Simulation summary

amorphous Si50Y38Al12 oxynitride with 15% N by DFT-r2SCAN (remark: a learned potential made the glass) -> static dielectric constant 11.1
V₄CrW [No. 10] by AM05 -> density of states within about 0.4 eV of the Fermi level 1.189 states/eV per atom
SrCrN₃ [No. 63] by DFT-r2SCAN -> permittivity at 633 nm (ε1) 3.3, permittivity at 633 nm (ε2) 13
KCu3Te2 [C2/m], Zn on Cu's site, site 4i at 0.09 0 0.41, in the growth that favours it most by r2SCAN with HSE06 band edges -> formation energy with Fermi level in mid gap 1.17 eV
ordered Mg₀.₂₅Cd₀.₇₅O [No. 215], (2 1 0) surface plane, top layer half a plane of MgCd, then O by DFT-r2SCAN -> filled surface states above valence top 0.29 eV, tensile surface stress averaged over directions 0.3 N/m
HoRh3C [Pm-3m], holes by DFT-HSE06 -> Seebeck coefficient at 300 K (doping 1e+18 per cm³) -4 μV/K, Seebeck coefficient at 300 K (doping 1e+19 per cm³) -4 μV/K, Seebeck coefficient at 300 K (doping 1e+20 per cm³) -2 μV/K, Seebeck coefficient at 300 K (doping 1e+21 per cm³) 45 μV/K
Mg4Zr3 [I4/mmm] by DFT-r2SCAN -> plasma frequency 3.65 eV, rms Fermi velocity 4.37 ×10⁵ m/s, resistivity times mean free path 17.7 ×10⁻¹⁶ Ω m², lowest plasma frequency 1.85 eV, highest plasma frequency 4.27 eV, resistivity times mean free path along best axis 13.1 ×10⁻¹⁶ Ω m²
Ca2GaNbO6 [C2/m] by DFT-r2SCAN -> shear modulus 91.2 GPa, Young's modulus 235 GPa, Poisson ratio 0.29, density 4.88 g/cm³, hydrostatic bulk modulus 182 GPa, universal anisotropy index 0.10